First-principles data

r2SCAN+SOC gives intermetallic Ag$_{7}$Au$_{2}$ (C2/m, no. 12) a cell volume V (18 atoms) of 310.7 Å³ and a volume per atom of 17.26 Å³.
r²SCAN gives intermetallic PdCu$_{2}$Au$_{2}$ (C2/m, no. 12) a cell volume V (Z = 2) of 147.3 Å³.
r2SCAN+U predicts that Ni$_{3}$CoO$_{4}$ (nickel cobalt oxide) (R$\bar{3}$m, no. 166) has a cell volume V (hexagonal axes) of 222.5 Å³ and a number of atoms in the cell of 24.
LDA predicts that In4GeTe7 (P-3m1) has a cell volume V of 346.4 Å³ and a number of atoms in the cell of 12.
r²SCAN gives ZrVO (zirconium vanadium oxide) (P4/nmm, no. 129) a cell volume V (Z = 2) of 76.32 Å³.
EAM (force field) predicts that intermetallic Fe$_{2}$Ni$_{5}$ (R$\bar{3}$m, no. 166) has a cell volume V (hexagonal axes, 21 atoms) of 232.7 Å³.
r2SCAN+rVV10 predicts that Th$_{2}$BaTeSe$_{4}$ (Pmc2$_{1}$, no. 26) has a cell volume V of 485.4 Å³ and a number of atoms in the cell of 16.
GGA-PBEsol gives intermetallic TaRuAgAl (I$\bar{4}$m2, no. 119) a cell volume V (Z = 2) of 123.7 Å³.
r2SCAN+rVV10 predicts that CaSn$_{2}$As$_{2}$ (calcium tin arsenide) (R$\bar{3}$m, no. 166) has a cell volume V (hexagonal axes, Z = 3) of 388.9 Å³ and a volume per atom of 25.93 Å³.
r2SCAN+U predicts that CaFeVO$_{5}$ (calcium iron vanadium oxide) (C2/c, no. 15) has a cell volume V of 394.6 Å³ and a number of formula units Z of 4.
SOGGA predicts that intermetallic HfTiTaSn (P4mm, no. 99) has a cell volume V (Z = 1) of 75.15 Å³ and a volume per atom of 18.79 Å³.
GGA-PBEsol gives Ti$_{2}$TaSiC$_{4}$ (P3m1, no. 156) a cell volume V (8 atoms) of 100.0 Å³.
r2SCAN+D4 gives AsHBr$_{2}$ (P2$_{1}$, no. 4) a cell volume V (Z = 2) of 197.7 Å³.
r²SCAN gives Tl2Pb(SeO4)2 (R-3m) a cell volume V (hexagonal axes) of 643.1 Å³ and a number of atoms in the cell of 39.
HSE06 gives CdSiF6 (R-3) a cell volume V (hexagonal axes) of 318.9 Å³, a number of formula units Z of 3 and a volume per atom of 13.29 Å³.
HSE12 gives intermetallic HgGa$_{7}$ (Fm$\bar{3}$m, no. 225) a cell volume V of 615.5 Å³, a number of atoms in the cell of 32 and a volume per atom of 19.23 Å³.
PET-OMat-S (machine-learned potential) gives AgTeS (P1, no. 1) a cell volume V (12 atoms) of 329.3 Å³.
EAM (force field) gives PtPdCu2 (C2/m) a cell volume V of 104.4 Å³ and a number of atoms in the cell of 8.
PET-OMat-S (machine-learned potential) predicts that intermetallic La$_{3}$AuGa$_{5}$ (P$\bar{6}$2m, no. 189) has a cell volume V (Z = 1) of 211.8 Å³.
BLYP predicts that intermetallic AuGa$_{2}$ (Fm$\bar{3}$m, no. 225) has a cell volume V of 265.6 Å³ and a number of atoms in the cell of 12.
r2SCAN+rVV10 gives paraelectric SbSI (Pnma) a cell volume V of 361.0 Å³, a number of formula units Z of 4 and a volume per atom of 30.08 Å³.
GGA-PBE predicts that KCr$_{2}$Cl$_{5}$ (potassium chromium chloride) (P4/mmm, no. 123) has a cell volume V of 528.2 Å³ and a number of atoms in the cell of 16.
r²SCAN gives InGa$_{4}$Sb$_{5}$ (indium gallium antimonide) (R3m, no. 160) a cell volume V (hexagonal axes) of 904.6 Å³ and a number of atoms in the cell of 30.
r²SCAN predicts that intermetallic TaV$_{8}$Mo (C2/m, no. 12) has a cell volume V (20 atoms) of 279.7 Å³.